Calculated properties

Formula; Symmetry; Case; Method; Result
Br1 Cl1 Rh2 S2; Cm, No. 8; -; HSE06; "theoretical minimum direct band gap 1.91 eV; bandgap calculated with spin–orbit coupling (SOC) 1.90 eV"
Co1 Ga1 O4 Rh1; P4_122, No. 91; at a temperature of 600 K; r²SCAN+U; "lattice contribution to the thermal conductivity along a within one grain of size 100 nm 7.3 W/(m·K); κL ∥ b (within one 100 nm grain) 7.3 W/(m·K); κL along c in a single 100 nm grain 7.6 W/(m·K)"